DFT results

At the r²SCAN level, LaIrAl$_{11}$ (C2/m) shows a cell volume V (26 atoms) of 445.4 Å³.
At the GGA-PBE level, MgZnO$_2$ (Cm) shows a cell volume V of 392.9 Å³ and a number of formula units Z of 8.
At the r²SCAN+rVV10 level, ordered Cs$_{1.5}$Rb$_{0.5}$PbSn (Cc) shows a cell volume V (32 atoms) of 1501 Å³.
At the DFT-LDA level, B$_2$PN (Cm) shows a cell volume V of 134.9 Å³, a number of atoms in the cell of 16 and a volume per atom of 8.431 Å³.
At the MS0 level, MgTaCu$_4$ (F-43m) shows a cell volume V of 318.3 Å³ and a number of formula units Z of 4.
At the r²SCAN level, RuZn$_3$H (Imma) shows a cell volume V (Z = 4) of 228.8 Å³.
At the GGA-PBE level, hexagonal lanthanum tribromide shows a cell volume V of 258.0 Å³ and a number of formula units Z of 2.
According to GGA-PBEsol, Ga$_5$In$_3$N$_6$As$_2$ (P3m1) has a cell volume V of 245.2 Å³ and a number of formula units Z of 1.
At the r²SCAN+D3(BJ)-ATM level, Ba$_2$Zn$_2$Sb$_2$O (P6$_3$/mmc) shows a cell volume V (14 atoms) of 365.7 Å³.
At the GGA-PBEsol level, TiTaWAl (F-43m) shows a cell volume V (Z = 4) of 257.3 Å³ and a volume per atom of 16.08 Å³.
At the r²SCAN level, KLiZn$_3$O$_4$ (Cm) shows a cell volume V (Z = 2) of 220.4 Å³ and a volume per atom of 12.25 Å³.
According to PET-MAD-S 1.6 (machine-learned potential), ordered Ga$_{0.5}$Al$_{0.5}$BP$_2$ (P3m1) has a cell volume V of 126.7 Å³, a number of atoms in the cell of 8 and a volume per atom of 15.84 Å³.
According to r²SCAN, TmSc2O4I (P4/mmm) has a cell volume V of 127.5 Å³, a number of formula units Z of 1 and a volume per atom of 15.94 Å³.
According to r²SCAN+rVV10, Sr2AuP (P21/m) has a cell volume V of 219.6 Å³ and a number of formula units Z of 2.
At the DFT-LDA level, BaH$_4$O$_2$Br$_2$ (C2/c) shows a cell volume V (36 atoms) of 516.7 Å³.
According to LDA+U, nickel(II) perrhenate (P-3m1) has a cell volume V (Z = 1) of 161.2 Å³.